First-principles data

Q: What does DFT (r2SCAN) give for orthorhombic SnPt₂Sb (Pnma, no. 62)?
A: The unit cell volume is 328.6 Å³ and the number of formula units Z is 4.

Task: estimate the DFT (r2SCAN) result for tetragonal TiZrGe (P4/nmm, no. 129).
Answer: cell volume 108.8 Å³, number of atoms in the cell 6 and volume per atom 18.13 Å³